DFT (PBEsol) run on silver subfluoride (Ag2F) in P-3m1 finished: phonon-limited basal-plane resistivity at 300 K = 10.24 micro-ohm cm, phonon-limited resistivity along the c axis at 300 K = 55.22 micro-ohm cm, electron-phonon coupling strength λ = 0.272, electron mean free path at 300 K = 16.74 nm [measured: resistivity 90.9 μΩ cm (in the basal plane, 295 K, conductivity, along metallic layers)]
r2SCAN meta-GGA run on AlB2-type YB2, external pressure of 12 GPa finished: phonon-limited basal-plane resistivity at 300 K = 11.80 micro-ohm cm, phonon-limited resistivity along the c axis at 300 K = 14.04 micro-ohm cm, electron-phonon coupling strength λ = 0.396, electron mean free path at 300 K = 11.10 nm [measured: YB2 (AlB2 type, P6/mmm) at ambient pressure: resistivity 39 μΩ cm (single crystal, in the basal plane); YB2 (P6/mmm) at ambient pressure: resistivity 39 μΩ cm (298 K)]